DFT results

Crystal	Symmetry	Case	Method	Result
tetragonal InHo2Ge2	P4/mbm	-	r2SCAN meta-GGA	dip position in the reflection spectrum 530 nm; dip reflectance 49 %
RuIrO4	Cmmm	(100) surface, ending in O over RuIrO2	r2SCAN meta-GGA	surface formation energy 1.6 J m-2
Cs2MnSiO4	Cmc21	-	r2SCAN+U	zz component of the Mn electric-field-gradient tensor in its principal axis system 8.04 ×10²¹ V/m²; asymmetry parameter η of the Mn EFG tensor 0.17; magnitude of e²qQ/h at the Mn site 64.1 MHz; position of the highest-frequency peak in the manganese NQR spectrum 19.1 MHz; zz component of the Si electric-field-gradient tensor in its principal axis system 1.02 ×10²¹ V/m²; asymmetry parameter η of the Si EFG tensor 0.48
Hf2ZnAl5	Pbam	-	r2SCAN meta-GGA	bare conduction-electron plasma energy Ep 5.38 eV; smallest eigenvalue of the unscreened plasma frequency tensor 5.31 eV; energy of the lowest plasmon mode 16.43 eV; fraction of incident sunlight absorbed by an opaque specimen 39 %; daylight transmittance of a 10 nm film 23 %; hyperbolic bandwidth 0.00 eV